{"formula": "tetragonal Ca2OTe", "sg": "P4/nmm, tetragonal", "xc": "r²SCAN", "mean on site force constant (Ca) [N/m]": 101, "mean on site force constant (O) [N/m]": 120, "mean on site force constant (Te) [N/m]": 72}
{"formula": "tetragonal MnFe2Pt", "sg": "I4/mmm, tetragonal", "xc": "r²SCAN", "absorption of a small sphere in water (400 to 700 nm) [μm²/μm³]": 11, "absorption of a small sphere in water (700 to 1350 nm) [μm²/μm³]": 3.9}